Simulation summary

r2SCAN run on NaBa2AgH6 (#123) finished: unit-cell volume (Z = 1) = 146.1 Å³
SevenNet-0 (machine-learned potential) run on BaPt2Zn2 (I4/mmm) finished: unit-cell volume (Z = 2) = 213.3 Å³
PET-MAD-S 1.6+D3(BJ) (machine-learned potential) run on W2MoS5Se (#8) finished: unit-cell volume (Z = 2) = 328.5 Å³
r2SCAN run on CsRbIn2S4 (C2/c) finished: unit-cell volume = 2012 Å³, number of atoms in the cell = 64
r2SCAN run on CaY3Zn8 (#160) finished: unit-cell volume (hexagonal axes) = 682.6 Å³, number of atoms in the cell = 36
r2SCAN+rVV10 run on CsAsSeS5 (Pnma) finished: unit-cell volume = 933.4 Å³, number of formula units Z = 4
PET-OMat-S (machine-learned potential) run on NaAgCr2F8 (Immm) finished: unit-cell volume (Z = 2) = 347.5 Å³
PET-MAD-S 1.6 (machine-learned potential) run on Ta2W2C3N (#42) finished: unit-cell volume (32 atoms) = 347.1 Å³, volume per atom = 10.85 Å³